Calculated properties

crystal; symmetry; theory; result; measured
GaAlN2; R-3m; PET-OMAD-S (machine-learned potential); "lowest zone-centre optic mode frequency (negative when imaginary) 197.8 cm^-1; average linear thermal expansion coefficient at room temperature 8.143 ppm/°C; basal-plane linear expansion coefficient α⊥ at room temperature 9.140 ppm/°C; c-axis coefficient of thermal expansion (CTE) at room temperature 6.149 ppm/°C; overall Grueneisen parameter (T = 300 K) 1.802; heat capacity at room temperature under constant pressure 74.04 J/(mol K)"; -
Ba2B7O8N3; C2; PBEsol, quasi-harmonic to first order, at constant pressure; constant-pressure heat capacity at room temperature calculated with PBEsol 280 J/(mol K); -
HfTaSe; P4/nmm; PET-MAD, harmonic (on a structure that the potential relaxed and DFT didn't); "MLIP ratio of the top to the bottom of the first phonon gap (1 if gapless) 1; EZP (ML potential) 22.8 meV atom⁻¹; vibrational entropy at 298 K from a machine-learning potential 120.0 J/(mol K); lattice specific heat Cv at 298 K (harmonic phonons, ML potential) 72.6 J/(mol K)"; -
ScHfAl3C4; P63mc; PBEsol, harmonic, at constant volume; vibrational heat capacity at 298 K from PBEsol harmonic phonon calculations 159.3 J/(mol K); -
YScIn2N4; R-3m; PET-OMAD-S (machine-learned potential); entropy S at T = 298.15 K 173.28 J/(mol K); -
Sc2ZrO5; P-1; a learned potential, harmonic, on a structure that the potential relaxed and DFT didn't; "MLIP ratio of the top to the bottom of the first phonon gap (1 if gapless) 1; EZP (ML potential) 71.7 meV atom⁻¹; vibrational entropy at 298 K from a machine-learning potential 128.8 J/(mol K)"; -
rock-salt ScN; -; DFT-PBE; "average linear thermal expansion coefficient at room temperature 8.509 ppm/°C; overall Grueneisen parameter (T = 300 K) 1.844; heat capacity at room temperature under constant pressure 38.80 J/(mol K); entropy S at T = 298.15 K 31.18 J/(mol K)"; linear thermal expansion coefficient 8.4 10⁻⁶/K (face-centred cubic, 293 to 1343 K), heat capacity 37 J/(mol K), standard entropy 7.1 cal/(mol K) (298 K)
MgVFe4Si2; P4/mmm; PBEsol, quasi-harmonic to first order, at constant pressure, with the electrons' part, if any; constant-pressure heat capacity at room temperature calculated with PBEsol 176.8 J/(mol K); -